1. beta-AlK3F6: BLYP unit cell volume (Z = 10) 1645 Å³, volume per atom 16.45 Å³
2. Ca2HfSnO6 [Fm-3m]: SevenNet-0 (machine-learned potential) conventional cell volume (40 atoms) 544.4 Å³
3. Pb3BeTe3S [R3m, No. 160]: PET-OMAD-S (machine-learned potential) unit cell volume (hexagonal axes, 24 atoms) 798.2 Å³, volume per atom 33.26 Å³
4. CdZn4SSe4 [Imm2]: SevenNet-l3i5+D3(BJ) (machine-learned potential) unit cell volume 463.3 Å³, number of formula units Z 2, volume per atom 23.16 Å³
5. Pt3AgCd2 [P4/mmm]: PBEsol volume of the unit cell (Z = 1) 98.16 Å³, volume per atom 16.36 Å³
6. TlAuTe [Pmma]: r²SCAN+rVV10 unit cell volume (Z = 2) 181.3 Å³
7. GaPt6Ge [I-42m, No. 121]: r²SCAN cell volume 241.9 Å³, number of atoms in the cell 16
8. MgKP [P4/nmm, No. 129]: r²SCAN unit cell volume 149.2 Å³, number of formula units Z 2
9. Sc2PBi [R3m]: PBEsol volume of the unit cell (hexagonal axes) 260.4 Å³, number of atoms in the cell 12, volume per atom 21.70 Å³
10. Ru2Ba5O9I2 [R-3m, No. 166]: r²SCAN+rVV10 cell volume V (hexagonal axes, 54 atoms) 1165 Å³
11. CaCsCl3 [R-3, No. 148]: r²SCAN+rVV10 unit cell volume (hexagonal axes) 1025 Å³, number of formula units Z 6
12. Ga6AuLa [P4/mmm, No. 123]: r²SCAN volume of the unit cell 157.3 Å³, number of atoms in the cell 8